Computed values

[DFT-r2SCAN] Fe3Al (P4/mmm): magnetic polarization J = 1.77 T, spin polarisation at the Fermi level = -24 %; vs lab value: Fe3Al (Fm-3m): saturation magnetisation 1.1 T (293 K)
[DFT-r2SCAN] Sr4PbO5 (I4): B_0 = 88 GPa
[PBEsol, with the gap widened to HSE06's] Sr2SiSe2S2 (Ama2): ion-clamped dielectric constant (E_g increased to the HSE06 value) = 4.8, ε_static (E_g widened to the HSE06 value) = 11.1
[DFT-HSE06] SrAgGa (Imm2, #44) (remark: doubtful: it includes the strain energy of another functional's geometry): heat of formation = -0.4 eV atom⁻¹
[DFT-HSE06] Nb2ZnGa5 (Cmmm, #65), on the lattice of Hf2ZnGa5 (remark: without LO-TO splitting): highest Γ-point phonon frequency = 227 cm^-1
[DFT-PBEsol] Pb5SnS2Te4 (Pm, #6), -1.2% biaxial strain in the (100) plane: lowest zone-center optical phonon frequency (negative if imaginary) = 30.12 cm^-1
[DFT-r2SCAN] CaAu2ZnAl (I-4m2, #119): 3d-projected local density of states at the Fermi level per eV per calcium atom = 0.51, 5d-projected local density of states at the Fermi level per eV per gold atom = 0.089, 3d-projected local density of states at the Fermi level per eV per zinc atom = 0.008, 3p-projected local density of states at the Fermi level per eV per aluminum atom = 0.64
[DFT-HSE06] 2H-GaP, C(P) defect: (0/-1) acceptor level above the valence band = 0.06 eV, (0/-1) acceptor level below the conduction band = 2.11 eV; vs lab value: GaP (F-43m): defect level above the valence band 0.054 eV (for C, acceptor)
[r2SCAN+rVV10] NpSnBr5 (P21/m): effective mass of holes in the b direction = 3.0 m₀
[r2SCAN shifted to the HSE06 gap with spin–orbit coupling] Na2PbAt4 (Cmmm, #65): a-axis refractive index at 589 nm = 2.98, n (E ∥ b, λ = 589 nm) = 2.93, refractive index for 589 nm light polarised parallel to the c-axis = 3.71
[DFT-r2SCAN] Sc4Al3Ge (Pmm2, #25): unscreened intraband plasma energy = 3.09 eV, minimum Drude plasma frequency over polarization directions = 2.44 eV, lowest plasmon energy ħω_pl = 14.43 eV, solar absorptance at zero transmittance = 48 %, visible light transmittance of a 10 nm film = 35 %, hyperbolic window width = 0.00 eV
[rVV10] Sn2PtSe6 (C2/m), sheet, 2 layers: cleaving energy = 0.4 J/m^2
[MACE-MPA-0 (machine-learned potential)] Zr4SnC2Se (P-6m2): B_0 = 147 GPa
[DFT-r2SCAN] Ba2Sn0.722Zr0.278O4 (I4/mmm), random alloy: mean nearest-neighbour Sn–O distance = 2.08 Å, mean nearest-neighbour Zr–O distance = 2.10 Å
[DFT-r2SCAN] ScZr2Zn9 (R-3m): unsigned quadrupole coupling constant (QCC) of Zr = 10.3 MHz, position of the highest-frequency peak in the zirconium NQR spectrum = 3.09 MHz
[r2SCAN+rVV10] C10H14MgN4O8 (P-1, #2): average QTAIM atomic volume of Mg = 4.7 Å3, average QTAIM atomic volume of C = 9.0 Å3, average QTAIM atomic volume of O = 17.3 Å3, average QTAIM atomic volume of N = 12.7 Å3, average QTAIM atomic volume of H = 3.5 Å3
[r2SCAN+U] NaGdCoWO6 (P21): average QTAIM atomic volume of Na = 8.1 Å3, average QTAIM atomic volume of Gd = 13.7 Å3, average QTAIM atomic volume of Co = 9.1 Å3, average QTAIM atomic volume of W = 8.6 Å3, average QTAIM atomic volume of O = 12.9 Å3
[HSE06 with spin–orbit coupling] Ca2AuN (Cmcm, #63), valence-band holes: thermopower at 900 K for a doping level of 1e+20 cm⁻³ = 21 μV/K, thermopower at 900 K for a doping level of 1e+21 cm⁻³ = 32 μV/K
[MACE-MPA-0 (machine-learned potential)] Co4GeSi (P4/mmm, #123): mean atomic volume = 13 Å³/atom
[DFT-r2SCAN] PtPb4 (P4/nbm, #125): number of 5d electrons per platinum atom in filled states = 9.1, occupied Pt 5d band center relative to the Fermi level = -3.24 eV, number of 6s electrons per lead atom in filled states = 1.8, occupied Pb 6s band center relative to the Fermi level = -8.28 eV, number of 6p electrons per lead atom in filled states = 2.2, occupied Pb 6p band center relative to the Fermi level = -2.97 eV
[DFT-r2SCAN] Zn2SnSiN4 (I-4, #82) (remark: signs depend on the cell's orientation): ionic contribution to the Pockels coefficient r51 = 0.11 pm/V, ionic contribution to the Pockels coefficient r13 = -0.01 pm/V, ionic contribution to the Pockels coefficient r41 = -0.28 pm/V, ionic contribution to the Pockels coefficient r63 = -0.34 pm/V
[DFT-r2SCAN] Tl2U2O7 (Imma): formation energy relative to the convex hull = 0.0 meV per atom, cohesive energy (E_coh) = 5.85 eV atom⁻¹, density ρ = 8.55 g/cm³, formation energy per atom including spin-orbit coupling = -2.674 eV atom⁻¹
[DFT-r2SCAN] PuMn2 (R-3m, #166): magnetic polarization J = 0.54 T, spin polarisation at the Fermi level = 18 %
[r2SCAN+rVV10 with HSE06 band edges] cubic Pd3Sn(100) deposited on tetragonal Cu2WS4(001) (remark: this method failed a lab check: a barrier's change between two metals on one substrate): φ_Bn = 0.73 eV, φ_Bp = 1.57 eV